Crystal & Space group & Method & F_vib including zero-point energy at 50 K [meV/atom] & F_vib including zero-point energy at 100 K [meV/atom] & F_vib including zero-point energy at 200 K [meV/atom] & F_vib including zero-point energy at 298 K [meV/atom] & F_vib including zero-point energy at 600 K [meV/atom] & F_vib including zero-point energy at 1000 K [meV/atom] \\
\hline
Mg3ZnO4 & Cmmm, orthorhombic & DFT (r2SCAN) & 68 & 68 & 62 & 49 & -26 & -181 \\
orthorhombic MgGeN2 & Pna21, orthorhombic & DFT (r2SCAN) & 83 & 82 & 77 & 65 & -3 & -146 \\
YNi2 & Fd-3m & DFT (r2SCAN) & 29 & 26 & 7 & -22 & -156 & -394 \\
SrZnPF & P4/nmm, tetragonal & DFT (r2SCAN) & 36 & 32 & 16 & -11 & -135 & -359 \\